First-principles data

1. CuMoF₆ (P-1, no. 2): r2SCAN+U conventional cell volume 103.1 Å³, number of atoms in the cell 8
2. B4 MgSe: PET-OMat-S (machine-learned potential) conventional cell volume (Z = 2) 107.8 Å³
3. Pd₁₆Se₇ (I-43m, no. 217): DFT-PBEsol conventional cell volume 760.8 Å³, number of atoms in the cell 46, volume per atom 16.54 Å³
4. Ru₃Mo₃Ni₂ (P4mm, no. 99): MACE-MPA-0 (machine-learned potential) conventional cell volume 110.8 Å³, number of atoms in the cell 8
5. Sc₂AsS (P6₃/mmc, no. 194): DFT-r2SCAN conventional cell volume 155.3 Å³, number of formula units Z 2
6. Ta₂Cu₂C (R-3m, no. 166): DFT-r2SCAN conventional cell volume (hexagonal axes, 15 atoms) 203.1 Å³
7. ordered Mg₀.₅Zn₀.₅O (Cm, no. 8): MACE-MPA-0+D3(BJ) (machine-learned potential) conventional cell volume 191.5 Å³, number of atoms in the cell 16, volume per atom 11.97 Å³
8. BaCrPdAs₂ (I-4m2, no. 119): DFT-r2SCAN conventional cell volume 225.3 Å³, number of atoms in the cell 10
9. TaRu₃ (R-3m, no. 166): PET-OMat-S (machine-learned potential) conventional cell volume (hexagonal axes, 36 atoms) 532.8 Å³
10. SrPbS₂ (R-3m, no. 166): PET-OMat-S (machine-learned potential) conventional cell volume (hexagonal axes) 331.7 Å³, number of atoms in the cell 12, volume per atom 27.64 Å³
11. La₂YCu₃O₆ (C2/m, no. 12): SevenNet-0 (machine-learned potential) conventional cell volume (Z = 2) 418.5 Å³
12. SrAl₂SiO₃N₂ (P2₁2₁2₁, no. 19): DFT-HSE06 conventional cell volume 450.7 Å³, number of formula units Z 4